CdZnHg2Se3Te (space group Cm)
functional: r2SCANh
ΔE<sub>mix</sub> vs. Cm CdZn<sub>3</sub>Se<sub>3</sub>Te and Cm CdHg<sub>3</sub>Se<sub>3</sub>Te: 7.922 meV/atom